Calculated properties

r2SCAN gives LaRuPO in P4/nmm a volume of 17.4 Å³/atom.
r²SCAN+U predicts that K2CuV2O7 in P-421m has a volume of 16.6 Å³/atom.
r²SCAN0 gives La4Zn3O9 in Pnma a magnetization M of 0.00 μ_B/atom.
r²SCAN+rVV10 with HSE06 band edges predicts that Pm-3m MgAg(111) on R-3m KSmS2(0001) (remark: this method failed a lab check: a barrier's change between two metals on one substrate; 4f levels left out) has an electron Schottky barrier of 2.78 eV and a hole Schottky barrier of 0.308 eV.
r²SCAN + spin-orbit coupling gives half-Heusler TiIrSb in F-43m (remark: The undoped crystal's own electrons and holes change the coefficient by 10 μV/K or more up to 10¹⁹ per cm³ at 900 K, and the second set's often at heavier doping and lower temperature too. Those values hang on the gap, and on giving electrons and holes the same relaxation time. HSE06 gives these bands a gap of 1.59 eV) an intrinsic carrier conc. (T = 600 K) of 1.8e+16 cm⁻³ and an intrinsic carrier conc. (T = 900 K) of 9e+17 cm⁻³.
r²SCAN+SOC gives the (100) surface of Ag3Cu in P4/nmm (7.1 Å film) (remark: doubtful: it includes the strain energy of another functional's geometry) a surface energy per unit area of 1.17 J/m².
r²SCAN+rVV10 predicts that C12H13N3O in P-1 has a volume of 8.9 Å³/atom.
HSE06 predicts that the point defect F(S) in Cd4SeS3 in R3m (Wyck. 3a, frac. coords. 0 0 0.56) has a transition level ε(+/0) measured from the VBM of 1.69 eV and a transition level ε(+/0) measured down from the CBM of 0.02 eV.
r²SCAN+U predicts that Ba4U3O10 in C2 has an electron density-of-states effective mass of 1.7 m_e, an effective density of states in the conduction band at 300 K of 5.6e+19 cm⁻³, a ΔE to next CB (same spin) of 0.04 eV, an energy separation to the opposite-spin conduction band minimum of 0.16 eV, a mh* of 2.4 m_e and a valence band DOS mass of 1.6 m_e.
r²SCAN+rVV10 predicts that KMnSe2 in P-1 has a ΔHf of -1.00 eV/atom.
r²SCAN+rVV10 with HSE06 band edges predicts that a film of Pm-3m ScPt3(100) on I4/mmm Ca4P2O(110), lattice match 2 (remark: this method failed a lab check: a barrier's change between two metals on one substrate) has an electron Schottky barrier of 1.01 eV and a hole Schottky barrier of 1.03 eV.
r²SCAN+rVV10 predicts that P-6m2 tungsten carbide (11-20)/I4/mcm pentamolybdenum trisilicide (101) has a work of separation W_sep of 5.40 J/m², a shortest nearest-neighbor distance across the interface of 1.94 Å and a V_CPD of 0.447 eV.
r²SCAN with HSE06 band edges gives W vacancy in Zr2WO4(PO4)2 in Pbcn a no. of unpaired e⁻ (charge +1) of 1, a no. of unpaired e⁻ (charge 0) of 0.00, a no. of unpaired e⁻ (charge -1) of 1, a no. of unpaired e⁻ (charge -2) of 0.00 and a no. of unpaired e⁻ (charge -3) of 1.
r2SCAN predicts that LaZnAl in Imma has an unscreened plasma energy of the conduction electrons of 4.63 eV, a smallest eigenvalue of the unscreened plasma frequency tensor of 4.33 eV, a lowest plasmon frequency of 12.78 eV, a plasmonic figure of merit −ε′/ε″ at 633 nm of 0.20, a fraction of incident sunlight absorbed by an opaque specimen of 34 % and a visible light transmittance of a 10 nm film of 17 %.
r²SCAN + spin-orbit coupling predicts that electrons in CsLuW2O8 in P2/c (remark: The electrons are so heavy that they may hop rather than move in bands, which the calculation assumes) has a Seebeck coefficient (1e+18 cm⁻³ doping, 300 K) of -707 μV K⁻¹, a Seebeck coefficient (1e+19 cm⁻³ doping, 300 K) of -508 μV K⁻¹, a Seebeck coefficient (1e+20 cm⁻³ doping, 300 K) of -311 μV K⁻¹ and a Seebeck coefficient (1e+21 cm⁻³ doping, 300 K) of -122 μV K⁻¹.
r²SCAN+SOC gives AuCuAl in Ama2 a volume of 14.3 Å³/atom.
r²SCAN+rVV10 predicts that Heusler Ru2HfSn in Fm-3m has a volume of 16.2 Å³/atom.
r2SCAN gives TbB12 (terbium dodecaboride) in Fm-3m an ε′(633 nm) of 7.9 and an imaginary permittivity ε″ at 633 nm of 5.7.
r2SCAN predicts that a (011) slab of Na2Ti2O5 (sodium dititanate) in Ima2 has a surface energy per unit area of 0.97 J/m².
MEAM (force field) gives MnCo4Ni4 in I4/mmm a volume of 11.1 Å³/atom.
r²SCAN+rVV10 predicts that C2H5ClCuO4 in P21/c has an energy above the convex hull of 98 meV per atom, a crystal binding energy relative to isolated atoms of 4.23 eV/atom and a D_calc of 2.46 g/cm³.
r2SCAN gives Ni2Pt6Al in P42/mnm a Ni-projected spin moment magnitude from a calculation with spin-orbit coupling of 0.87 Bohr magnetons, a Pt-projected spin moment magnitude from a calculation with spin-orbit coupling of 0.13 Bohr magnetons and a total spin mag. moment incl. SO coupling of 2.32 μB per formula unit.
r2SCAN predicts that Sr2CuNiN2 in Pmmm has an absorption cross section per unit volume of a small sphere in water from 400 to 700 nm of 15 μm²/μm³ and an absorption cross section per unit volume of a small sphere in water from 700 to 1350 nm of 11 μm²/μm³.
r2SCAN gives Ni5Ge in C2/m an average distance from the Ni site to its first coordination shell of 2.501 Å.